Simulation summary

Crystal; Functional; Result
cubic RbGeI3(100) on top of cubic Ge(100), fit 2; r2SCAN+rVV10 with HSE06 band edges; "barrier height for holes going from RbGeI3 to Ge 0.341 eV; barrier height for electrons going from Ge to RbGeI3 0.0279 eV"
orthorhombic LaYO3(110) on top of tetragonal MgSiAs2(100); r2SCAN+rVV10 with HSE06 band edges; "barrier height for holes going from LaYO3 to MgSiAs2 -2.60 eV; barrier height for electrons going from MgSiAs2 to LaYO3 2.00 eV"
trigonal GaPO4(10-10) on top of tetragonal SnO2(101); r2SCAN+rVV10 with HSE06 band edges; "barrier height for holes going from GaPO4 to SnO2 -1.21 eV; barrier height for electrons going from SnO2 to GaPO4 2.65 eV"
trigonal CaCd2Sb2(0001) on top of cubic InP(110); r2SCAN+rVV10 with HSE06 band edges; "barrier height for holes going from CaCd2Sb2 to InP 0.966 eV; barrier height for electrons going from InP to CaCd2Sb2 0.163 eV"
NaCl-type NaH(100) on top of monoclinic ZrO2(110), fit 2; r2SCAN+rVV10 with HSE06 band edges; "barrier height for holes going from NaH to ZrO2 0.935 eV; barrier height for electrons going from ZrO2 to NaH 0.629 eV"
cubic Mg2Sn(111) on top of cubic KMgF3(100); r2SCAN+rVV10 with HSE06 band edges; "barrier height for holes going from Mg2Sn to KMgF3 7.67 eV; barrier height for electrons going from KMgF3 to Mg2Sn -2.09 eV"
cubic BN(110) on top of rhombohedral GeSb2Te4(0001); r2SCAN+rVV10 with HSE06 band edges; barrier height for holes going from BN to GeSb2Te4 -3.20 eV